hollandite RbCr4O8
functional: r2SCAN+U
normalized volume derivative of the magnetic moment, (V/M)(dM/dV): 0.57
bulk modulus under hydrostatic loading: 160 GPa

CrRhAl5 (space group P4/mmm)
functional: r2SCAN
normalized volume derivative of the magnetic moment, (V/M)(dM/dV): 1.10
bulk modulus under hydrostatic loading: 110 GPa

MnRh5Ir2 (space group I4/mmm)
functional: r2SCAN
normalized volume derivative of the magnetic moment, (V/M)(dM/dV): 0.88
bulk modulus under hydrostatic loading: 261 GPa

Bi2Cr3O8 (space group P63mc)
functional: r2SCAN+U
normalized volume derivative of the magnetic moment, (V/M)(dM/dV): 0.06

Y5Bi3 (space group Pnma)
functional: r2SCAN+rVV10
normalized volume derivative of the magnetic moment, (V/M)(dM/dV): 1.28
bulk modulus under hydrostatic loading: 62.5 GPa

Ti5CuSb2 (space group I4/mcm)
functional: r2SCAN
normalized volume derivative of the magnetic moment, (V/M)(dM/dV): 6.73
bulk modulus under hydrostatic loading: 121 GPa

YFeNiP2 (space group I-4m2)
functional: r2SCAN
normalized volume derivative of the magnetic moment, (V/M)(dM/dV): 1.13
bulk modulus under hydrostatic loading: 143 GPa

Er5Sb3 (space group P63/mcm)
functional: r2SCAN+rVV10
remark: 4f moments left out
normalized volume derivative of the magnetic moment, (V/M)(dM/dV): 3.20
bulk modulus under hydrostatic loading: 76.8 GPa